First-principles data

P2S8Zn3 [P-4n2, tetragonal], In substitutional on Zn, site 4h at 0 0.5 0.02, in the growth that favours it most by r²SCAN with HSE06 band edges (remark: further charges may be stable) -> formation energy (EF = Eg/2) 1.12 eV
zirconium copper indium nitride Zr4CuInN2 [P-6m2, hexagonal] by r2SCAN -> N(EF) 0.54 per eV per atom
Cd3SeTe2 [Cc, monoclinic] by r2SCAN -> density ρ 5.63 g/cm³, decomposition energy ΔEd (compound minus competing phases) 8 meV per atom, cohesive energy per atom 2.34 eV atom⁻¹
Zr2Pd2AlSb [I-42d] by HSE06 -> density ρ 7.369 g/cm³, average nearest-neighbour interatomic distance 2.672 Å, cell length a 6.257 Å, cell length c 12.53 Å, mean distance d_avg of the 8 nearest atoms from the Pd site 2.710 Å
La-Au-Zn compound LaAuZn3 [I4mm, tetragonal] by r2SCAN -> ε″ (interband, 3 eV) 8.7, ε″ (interband, 5 eV) 7.1
LuAg2Cd [Fm-3m] by r2SCAN -> shear elastic modulus 24 GPa, elastic modulus 66 GPa
fcc Au(111)/orthorhombic RbO(011) by r²SCAN+rVV10 (remark: this method failed a lab check: work of separation) -> interface separation energy 0.632 J/m²
Tl2CN2 [P-1] by r²SCAN+rVV10 -> average frequency weighted by the Tl partial VDOS 57 cm⁻¹, average frequency weighted by the C partial VDOS 819 cm⁻¹, average frequency weighted by the N partial VDOS 510 cm⁻¹
NiO4Te [Imma, orthorhombic] by r²SCAN+U -> calculated bandgap 1.76 eV
iron boride FeB [Cmcm, orthorhombic], at 600 K by r2SCAN -> cubic-to-harmonic force ratio in percent at classical thermal displacements 20, percentage contribution of four-phonon processes to the scattering of heat-carrying phonons 7, coherence contribution to lattice thermal conductivity in percent 1
lanthanum copper silicide LaCu5Si3 [Cmcm, orthorhombic] by r2SCAN -> NN Cu–Si separation 2.31 Å, NN La–Si separation 3.18 Å
CuLa3Se7Si [P63, hexagonal], Zr substitutional on La by r²SCAN+rVV10 with HSE06 band edges -> (+1/0) CTL above the VBM 1.64 eV, (+1/0) CTL below the CBM 0.64 eV
potassium zirconium osmium oxide K2ZrOsO6 [Fm-3m, cubic] by r2SCAN -> abs(m_spin) on Os (SOC) 0.67 μ_B
alpha-Bi2Te3 by vdW-DF3-opt2 -> cell length a 4.417 Å, cell length c 31.010 Å; vs experiment: a = 4.383, c = 30.487 Å (hexagonal)
Zr-Mn-Al compound ZrMn5Al7 [Cm, monoclinic] by r2SCAN -> shear elastic modulus 75.2 GPa, elastic modulus 179 GPa, Poisson's coefficient ν 0.19, density ρ 4.75 g/cm³, bulk modulus B 96.2 GPa, universal elastic anisotropy index 0.22
tin bismuth telluride Sn4BiTe5 [I4/m, tetragonal], S substitutional on Te (next to 1 Bi and 5 Sn), 1 in 15 by r2SCAN -> cell length a 10.11 Å, cell length c 6.362 Å, mean distance between the dopant and its 6 nearest neighbours 3.040 Å, per-atom volume change ΔV/V0 -0.330 %
GaSbTeZn [Pmn21, orthorhombic] by r²SCAN+rVV10 -> shear elastic modulus 29 GPa, elastic modulus 75 GPa
Au-Ag-Zn compound Au3Ag2Zn [Cmmm, orthorhombic] by r2SCAN (remark: doubtful) -> cell parameter along the b axis 12.48 Å, cell length c 7.861 Å
La on GaSb(110) by r2SCAN -> interface energy per unit area -3.61 J/m²
α-Hf2O9P2, at 300 K by r2SCAN -> lattice thermal conductivity 6.2 W/m·K, isotopically pure κph 6.2 W/m·K, lattice thermal conductivity at a crystallite size of 100 nm 4.1 W/m·K, lattice heat diffusivity 2.9 mm²/s, volumetric heat capacity at constant volume 2.10 MJ/(m³ K), Cv-weighted anharmonic phonon linewidth as % of frequency 1.8
AgS3SeSn2 [R-3m, rhombohedral] by r²SCAN+rVV10 -> main component Vzz of the EFG tensor at Ag 5.06 ×10²¹ V/m², (Vxx − Vyy)/Vzz at the Ag site 0.00, main component Vzz of the EFG tensor at Se -4.60 ×10²¹ V/m², (Vxx − Vyy)/Vzz at the Se site 0.00, main component Vzz of the EFG tensor at S 3.51 ×10²¹ V/m², (Vxx − Vyy)/Vzz at the S site 0.96
Ag-Cu-Zn compound Ag2Cu3Zn [P4/mmm, tetragonal] by HSE06 -> softest optical mode frequency at q = 0 (negative if unstable) 76.41 cm⁻¹
AsS2Y4 [C2/m, monoclinic] by r2SCAN -> ε1 at 633 nm 0.73, Im(ε) at 633 nm 9.8
Ba2Ga2SiO7 [P21] by r2SCAN -> mean Bader atomic volume of barium 24.3 Å^3, mean Bader atomic volume of gallium 9.1 Å^3, mean Bader atomic volume of silicon 2.9 Å^3, mean Bader atomic volume of oxygen 16.5 Å^3